Computed values

DFT (r2SCAN) predicts that trigonal PtCs2C2 (P-3m1, trigonal) has a unit cell volume (Z = 1) of 146.2 Å³.